Calculated properties

compound, space group, system, theory, remark, result
orthorhombic Fe3B, Pnma, -, DFT-r2SCAN, -, boron electric field gradient (V_zz) 0.41 ×10²¹ V/m²; EFG asymmetry (B) 0.54; B quadrupolar coupling constant C_Q (absolute value) 0.399 MHz; frequency of the uppermost B NQR line 0.209 MHz
BaSrHgSn, F-43m, -, r2SCAN + SOC, -, spin splitting of the valence band 29 meV; conduction-electron spin splitting 120 meV; conduction-band spin-splitting coefficient α 3.0 eV Å
Al (111) [Fm-3m]/MgCN2 (01-12) [R-3m], -, -, r2SCAN+rVV10, -, closest atomic contact across the interface 2.04 Å; interfacial dipole shift 0.596 eV
ordered Ba0.5Ca0.5LaTe2, P2/m, -, r2SCAN+rVV10, -, "absorption cross section per particle volume (C_abs/V) for a small sphere immersed in water, 400 to 700 nm 6.0 μm²/μm³; absorption cross section per particle volume (C_abs/V) for a small sphere immersed in water, 700 to 1350 nm 22 μm²/μm³"
Sr2Ni2Rh, Immm, -, DFT-r2SCAN, -, real permittivity ε′ at 633 nm -0.68; imaginary permittivity ε″ at 633 nm 16
Ga3AlBN5, R3m, -, r2SCAN+SOC, -, CBM effective mass 0.26 m0
Y2Cu2Al, Cmmm, -, BLYP, -, DOS near E_F (about ±0.2 eV) 0.744 states/eV per atom
CaAl2SiO6, Cc, -, DFT-r2SCAN, -, strongest infrared line wavenumber 749 cm⁻¹; maximum IR mode intensity 873 km/mol; IR intensity summed over all modes 7500 km/mol; highest infrared-active longitudinal optical mode frequency 1091 cm⁻¹
Mo6AlGe, Pm-3, -, DFT-r2SCAN, -, nearest-neighbour spacing d(Mo–Mo) 2.47 Å; Mo–Al nearest-neighbor distance 2.76 Å; Mo–Ge nearest-neighbor distance 2.76 Å
Ba3Ga3N5, P-1, -, DFT-r2SCAN, -, conduction-band effective mass at 5° from [10−1] 0.21 m0; conduction-band effective mass at 29° from [101] 0.28 m0; effective electron mass along a direction 6° from [010] 0.30 m0
La2Pt4In3Ge, P-4m2, -, DFT-r2SCAN, -, unscreened free-carrier plasma energy ħω_p 4.14 eV; unscreened plasma energy (minimum over polarisation directions) 2.88 eV; lowest volume plasmon energy E_p 11.51 eV; −Re(ε)/Im(ε) at a wavelength of 633 nm 0.41; percentage of solar radiation absorbed by an opaque slab 39 %; T_vis of a 10 nm film 35 %
NaCN phase III, -, -, MS2, -, calculated energy gap 5.81 eV
NiW0.75Mo0.25O4, P2/c, random alloy, r2SCAN+U, -, average volume per atom 10.7 Å³/atom
Ca2MnRhO6, P21/m, at 300 K, r2SCAN+U, -, median phonon mean free path for heat conduction 31 nm; thermal-conductivity-weighted median phonon group velocity 3.8 km/s; median heat-carrier lifetime 6.6 ps
SrPd5Te2, Immm, -, DFT-r2SCAN, -, calculated energy gap including spin-orbit interaction 0.00 eV
V4SnC2P, P-6m2, -, DFT-r2SCAN, -, tin electric field gradient (V_zz) -26.8 ×10²¹ V/m²; EFG asymmetry (Sn) 0.04; carbon electric field gradient (V_zz) 0.35 ×10²¹ V/m²; EFG asymmetry (C) 0.14; phosphorus electric field gradient (V_zz) -3.43 ×10²¹ V/m²; EFG asymmetry (P) 0.06
Tl2POF5, I4mm, -, r2SCAN+rVV10, -, energy separation ΔE to the next valence band 0.07 eV
V15Co, Cmmm, "manganese substitutional on vanadium (Mn_{V}) (site 2 of 7), 3.33% Mn", SOGGA, -, DOS near E_F (about ±0.4 eV) 1.395 states/eV per atom
GdSeO3Cl, Pnma, -, DFT-PBEsol, -, total magnetic moment per atom 1.17 μB per atom
NaLiS, P63/mmc, -, r2SCAN+rVV10, -, mass per unit volume 1.98 g cm⁻³; formation energy with respect to competing phases 51 meV per atom; E_coh per atom 3.30 eV atom⁻¹
Mo0.25W0.75Te2 on WSe2, -, -, r2SCAN+rVV10 with HSE06 band edges, -, conduction band offset (Mo0.25W0.75Te2 relative to WSe2) -0.115 eV
CoGaTeO6, P42nm, -, r2SCAN+U, -, CBM effective mass 0.97 m0
amorphous Zr0.41Hf0.37La0.22O1.89, -, -, r2SCAN+rVV10, a learned potential made the glass; this method failed its lab check; its conductivities tend to be low, "thermal conductivity (Allen-Feldman, 100 K) 0.411 W/(m K); thermal conductivity (Allen-Feldman, 150 K) 0.568 W/(m K); thermal conductivity (Allen-Feldman, 200 K) 0.682 W/(m K); thermal conductivity (Allen-Feldman, 250 K) 0.763 W/(m K); thermal conductivity (Allen-Feldman, 400 K) 0.888 W/(m K); thermal conductivity (Allen-Feldman, 500 K) 0.926 W/(m K)"
SrRuO3, Cmcm, -, DFT-r2SCAN, -, electron effective mass along c 0.57 m0; m_e* along a 2.0 m0; electron effective mass along the b axis 21 m0
Li2CoFeO4, P2/m, -, r2SCAN+U, -, calculated energy gap 1.92 eV
Sc3PtCu2, P-3m1, -, DFT-r2SCAN, -, total magnetic moment per atom 0.00 μB per atom
Sr2IrRhIn4, Amm2, -, DFT-r2SCAN, -, wavenumber of the lowest-lying optical phonon at the Brillouin zone centre (negative if imaginary) 73.65 cm⁻¹
YInSe3, P21/m, "(100) surface, 7.0 Å film", HSE12, -, calculated energy gap 3.09 eV
ordered Zr0.5Ti0.5ZnCuIn, P-4m2, -, HSE03+SOC, -, DOS near E_F (about ±0.2 eV) 0.412 states/eV per atom
Ba2SiP2, P21/c, -, r2SCAN + SOC, "The undoped crystal's own electrons and holes change the coefficient by 10 μV/K or more up to 10¹⁸ per cm³ at 600 K and up to 10¹⁹ at 900 K, and the second set's often at heavier doping and lower temperature too. Those values, of which some even have their sign reversed, hang on the gap, and on giving electrons and holes the same relaxation time. r2SCAN usually makes a gap too narrow. HSE06 gives these bands a gap of 0.80 eV", smallest eigenvalue of the σ/τ tensor at zero doping and 300 K 3.2e-05 ×10¹⁸ per Ω m s; smallest eigenvalue of the σ/τ tensor at zero doping and 600 K 0.018 ×10¹⁸ per Ω m s; smallest eigenvalue of the σ/τ tensor at zero doping and 900 K 0.19 ×10¹⁸ per Ω m s
TbPd2Ge, Pnma, -, DFT-r2SCAN, -, Fermi-level density of states 0.33 per eV per atom
MgSiO3, Ibam, -, DFT (LDA), -, CBM effective mass 0.50 m0